Simulation summary

compound  symmetry  functional  result
CaHfN2  P4/nmm, no. 129  HSE06 hybrid DFT  net magnetic moment 0.00 μB per formula unit
HfMoO5  P41212, no. 92  r²SCAN+rVV10  total magnetic moment 0.00 μB/formula unit